| Formula | Space group | Case | Functional | Remark | Result |
|---|---|---|---|---|---|
| C$_{16}$H$_{17}$NO$_2$ | #2 | - | r2SCAN+rVV10 | - | average Bader charge of C 0.18 e; average Bader charge of H 0.04 e; average Bader charge of O -1.20 e; average Bader charge of N -1.30 e |
| AgMnO2 | C2/m | +2% biaxial strain in the (100) plane | PET-OMat-S (machine-learned potential) | not the ground state | atomic volume 13.4 Å³ per atom |
| La$_6$N$_4$SeS | #12 | - | PBEsol | - | longitudinal sound speed in the polycrystalline material 5.247 km s⁻¹; transverse sound velocity v$_t$ of the polycrystalline aggregate 2.887 km s⁻¹; θ$_D$ from elastic constants 350.5 K |
| InPtPdLa | #160 | - | r2SCAN | - | optical dielectric constant (real part, 633 nm) -1.3; imaginary permittivity ε″ at 633 nm 8.6 |
| Ni2ScSbO6 | R3 | at 300 K | r2SCAN+U | - | percentage ratio of third-order to harmonic forces under classical thermal sampling 14; 4ph percentage of the scattering rate of heat-carrying modes 3; coherences' conductivity κ$_C$ as a percentage of total lattice thermal conductivity 2 |
| Au$_4$Cu$_4$Pd$_5$ | #87 | - | r2SCAN | - | ΔH$_f$ -0.10 eV/atom |
| Sn$_2$Ni$_3$Zr$_2$ | #160 | - | r2SCAN | - | Bader volume averaged over Zr sites 14.4 Å³; Bader volume averaged over Ni sites 15.3 Å³; Bader volume averaged over Sn sites 22.2 Å³ |
| C9H3N3 | C2/c | - | r2SCAN+rVV10 shifted to the HSE06 gap | - | direct-transition absorption onset at α = 1 × 10⁴ cm⁻¹ 4.11 eV; calculated energy difference ΔE (absorption onset minus band gap) 0.00 eV; direct-transition absorption onset at α = 10 × 10⁴ cm⁻¹ 4.19 eV; α at 589 nm (direct transitions only) 0.00 per μm; ideal PCE at 0.5 μm absorber thickness (direct transitions only) 0.0 % |
| Li4TaNb3O12 | R3 | - | r2SCAN | - | largest electro-optic tensor element r$_{ij}$ 27.0 pm/V; largest product of the cubed refractive index and the Pockels coefficient 282 pm/V; largest n³r divided by the dielectric constant along the field 10.4 pm/V |
| KH2I | Pmmn | - | r2SCAN+D3(BJ) | - | theoretical density 2.504 g/cc; cell length b 5.011 angstrom |
| CsNaGeF6 | Pbcm | - | r2SCAN | - | V$_{zz}$(Cs) 2.28 ×10²¹ V/m²; asymmetry parameter η of the Cs EFG tensor 0.96; size of the Cs NMR quadrupolar coupling C$_Q$ 0.189 MHz; max. NQR freq. (Cs) 0.036 MHz; V$_{zz}$(Na) 0.32 ×10²¹ V/m²; asymmetry parameter η of the Na EFG tensor 0.94 |
| SnMgNa$_2$S$_4$ | #10 | - | HSE06 | - | calculated minimum direct energy gap 1.87 eV; calculated energy gap including spin-orbit interaction 1.63 eV |